Cd3Pb2Se4Te (R3m) was studied in BEEF-vdW, where its unit-cell volume (hexagonal axes, Z = 3) equals 1081 Å³.